Q: What does PBEsol give for RuNiGe2Si2 (R-3m)?
A: The conventional cell volume (hexagonal axes) is 268.1 Å³ and the number of formula units Z is 3.

Q: What does r²SCAN+rVV10 give for Zr4CdTl (I41/amd)?
A: The conventional cell volume (Z = 4) is 534.7 Å³ and the volume per atom is 22.28 Å³.

Q: What does r²SCAN give for tetragonal TlSe?
A: The conventional cell volume (Z = 8) is 469.9 Å³.

Task: estimate the r²SCAN result for Na6CuPd2O6 (Cmmm).
Answer: conventional cell volume (Z = 2) 511.8 Å³